crystal  space group  theory  plasma energy ħω_p [eV]  vF,rms [×10⁵ m/s]  resistivity–mean free path product (ρλ) [×10⁻¹⁶ Ω m²]  ωp,min [eV]  maximum plasma energy ħω_p [eV]  product of resistivity and electron mean free path along the most favourable axis [×10⁻¹⁶ Ω m²]
Y2TiIr4Si3  P-4m2  r²SCAN  2.96  3.62  21.4  2.03  3.33  17.0
Y6BiSe5  C2/m  r2SCAN+rVV10  3.70  5.47  21.0  3.26  3.91  19.2
MnTi6S12  C2/m  r²SCAN  1.77  2.48  41.2  0.85  2.10  29.4
Ni2Pd3Zn  Cmmm  r²SCAN  4.28  4.24  15.3  4.08  4.50  14.3
Hf2ZrRh4Si4  Immm  r²SCAN  3.40  3.77  18.0  2.43  4.34  11.6
Y2RhZn3  Cm  r²SCAN  3.54  3.84  17.4  2.63  4.70  11.4
ordered Mg0.5Zn2.5Ga  Immm  r²SCAN  6.84  10.5  11.6  6.30  7.57  9.73
La2Pt9Al16  Immm  r²SCAN  3.95  6.41  21.6  2.16  5.77  10.6